Computed values

Rb2Se4Sn2Sr (space group C2/m)
functional: MACE-MPA-0 (machine-learned potential)
volume of the unit cell: 617.6 Å³
number of formula units Z: 2

CHf (space group P63mc)
functional: PET-OMat-S (machine-learned potential)
volume of the unit cell: 254.4 Å³
number of atoms in the cell: 16

Rb3GdI6 (space group C2)
functional: r2SCAN+rVV10
volume of the unit cell (20 atoms): 1026 Å³

H18N6S7Sb4Zn (space group P-1)
functional: r2SCAN+D4
volume of the unit cell: 998.6 Å³
number of atoms in the cell: 72

C6H5ClN2 (space group P-1)
functional: HSE06+D3
volume of the unit cell (Z = 2): 326.4 Å³

GaPd5Pt6 (space group Immm)
functional: PET-OMat-S (machine-learned potential)
volume of the unit cell: 368.0 Å³
number of atoms in the cell: 24

alpha-PbO2-type GeO2
functional: SevenNet-l3i5 (machine-learned potential)
volume of the unit cell (Z = 4): 114.1 Å³
volume per atom: 9.505 Å³

AcAu2CsHg2 (space group P-3m1)
functional: r2SCAN
volume of the unit cell (Z = 1): 195.6 Å³

Pu2Si2O7 (space group C2/m)
functional: r2SCAN
volume of the unit cell: 310.0 Å³
number of atoms in the cell: 22

CaTiCl6 (space group R-3)
functional: r2SCAN
volume of the unit cell (hexagonal axes): 607.4 Å³
number of atoms in the cell: 24
volume per atom: 25.31 Å³

BaMg2As2 (space group I4/mmm)
functional: r2SCAN
volume of the unit cell (Z = 2): 258.3 Å³
volume per atom: 25.83 Å³

Ac2AlCoO6 (space group Fm-3m)
functional: r2SCAN+U
volume of the unit cell (Z = 4): 460.4 Å³